Simulation summary

When C10HgMn2O10 (P-1) is calculated with rVV10, the conventional cell volume (Z = 1) is 351.5 Å³ and the volume per atom is 15.28 Å³.
When Zr₂Co₁₂Si₇ (P-6, no. 174) is calculated with r²SCAN, the unit-cell volume (21 atoms) is 250.5 Å³ and the volume per atom is 11.93 Å³.
We ran PET-OMAD-S (machine-learned potential) on Al₂NP (R3m, no. 160) and found that its unit-cell volume (hexagonal axes) is 179.4 Å³ and its number of atoms in the cell is 12.
When CdAl4N4Te (R3m) is calculated with LDA, the unit-cell volume (hexagonal axes) is 411.4 Å³ and the number of atoms in the cell is 30.
We ran r²SCAN+U+rVV10 on Mg₇Sb₁₀O₁₈Br₈ (P-1, no. 2) and found that its unit cell volume (43 atoms) is 807.1 Å³.
We ran r²SCAN on cubic K₃Bi and found that its volume of the conventional unit cell (16 atoms) is 637.7 Å³.
We ran r²SCAN+rVV10 on Sr₂Eu₂P₂O (I4/mmm, no. 139) and found that its cell volume V is 350.1 Å³ and its number of formula units Z is 2.
When VZr₂N₃ (I4/mmm, no. 139) is calculated with GGA-PBE, the conventional cell volume is 136.1 Å³, the number of atoms in the cell is 12 and the volume per atom is 11.34 Å³.
When CdMgSTe (P3m1) is calculated with r²SCAN, the unit cell volume (8 atoms) is 232.6 Å³.
We ran GGA-PBEsol on ScTi4Ir5 (P4/mmm) and found that its volume of the unit cell (Z = 1) is 149.5 Å³.
We ran HSE on CsNbCl₆ (F-43m, no. 216) and found that its unit cell volume is 1191 Å³ and its number of formula units Z is 4.
When CePd₃Si₂ (Imma, no. 74) is calculated with r²SCAN, the conventional cell volume is 412.6 Å³ and the number of formula units Z is 4.
We ran GGA-PBEsol on In8P3As2Sb3 (Pm) and found that its volume of the unit cell is 470.7 Å³ and its number of atoms in the cell is 16.
When Ni2WSb (Fm-3m) is calculated with GGA-PBE, the unit cell volume is 232.6 Å³ and the number of formula units Z is 4.
We ran rev-vdW-DF2 on PoAsBr (P3m1) and found that its volume of the unit cell is 88.20 Å³ and its number of formula units Z is 1.
We ran MACE-MPA-0 (machine-learned potential) on Hf₃TaC₄ (Cmmm, no. 65) and found that its conventional cell volume is 194.0 Å³, its number of formula units Z is 2 and its volume per atom is 12.12 Å³.
When HfZrTiSe₆ (R3, no. 146) is calculated with PBE+D3(BJ), the cell volume V (hexagonal axes) is 621.7 Å³, the number of formula units Z is 3 and the volume per atom is 23.03 Å³.
We ran r²SCAN on RuSn (P2₁3, no. 198) and found that its unit cell volume (8 atoms) is 137.1 Å³.
When KAg₃Sn₄Ge₃Si₃As₁₂ (R3, no. 146) is calculated with r²SCAN+rVV10, the unit cell volume (hexagonal axes) is 1878 Å³ and the number of atoms in the cell is 78.
When AlB₄N₅ (I-4m2, no. 119) is calculated with PET-MAD-S 1.6 (machine-learned potential), the unit cell volume is 133.6 Å³, the number of atoms in the cell is 20 and the volume per atom is 6.681 Å³.
When Zr₃GaO (Cmcm, no. 63) is calculated with r²SCAN, the cell volume V (20 atoms) is 339.0 Å³ and the volume per atom is 16.95 Å³.
When Ti₃Mo₃Al₄ (Amm2, no. 38) is calculated with LDA, the volume of the conventional unit cell (20 atoms) is 299.6 Å³ and the volume per atom is 14.98 Å³.
We ran PET-OMAD-S+D3(BJ) (machine-learned potential) on ordered SnS₁.₅Se₀.₅ (Cm, no. 8) and found that its volume of the conventional unit cell is 260.6 Å³, its number of atoms in the cell is 12 and its volume per atom is 21.72 Å³.
When ScZrRuFe (F-43m, no. 216) is calculated with MACE-MPA-0 (machine-learned potential), the volume of the unit cell (Z = 4) is 264.2 Å³.